Simulation summary

We ran DFT (r2SCAN) on Hf2Zr2O (P4/mmm) and found that its mean Bader basin volume (Hf) is 22.5 Å³, its mean Bader basin volume (Zr) is 18.6 Å³ and its mean Bader basin volume (O) is 10.2 Å³.
When AgCu₃Ta₆ (Amm2) is calculated with DFT (PBEsol), the lowest optical phonon at the zone centre (negative if imaginary) is 62.41 cm⁻¹.
We ran r²SCAN+U on SrCaCo(PO4)2 (P-1) and found that its elastic constant (C24) is -3.7 GPa, its elastic constant (C25) is 5.0 GPa, its elastic constant (C26) is 4.6 GPa, its elastic constant (C34) is 15.2 GPa, its elastic constant (C35) is 9.2 GPa and its elastic constant (C36) is 3.8 GPa.
When the (110) surface of B2 AlRu (Pm-3m) (terminated by AlRu over AlRu) is calculated with DFT (r2SCAN), the surface energy is 2.44 J/m².
When PuBaKBr₆ (P4₂nm) is calculated with r²SCAN+U, the band centre from the valence band top (filled shells, Pu 5f) is -0.52 eV, the electrons per atom (filled shells, Br 4p) is 5.6 and the band centre from the valence band top (filled shells, Br 4p) is -1.79 eV.
We ran hybrid DFT (HSE06) on ordered PtS₀.₅Se₀.₅Te (R3m) and found that its calculated band gap is 0.00 eV.
When Zn₃Sr₄F₁₄ (P-62m) is calculated with DFT (r2SCAN), the r2SCAN gap without the coupling is 5.65 eV.
We ran DFT (r2SCAN) on SnRhRuFe (F-43m) and found that its largest atomic moment is 3.40 μB, its magnetisation is 0.92 T, its size of the spin polarisation at Fermi level is 30 % and its lead of parallel spins over the best other order is 161 meV per magnetic atom.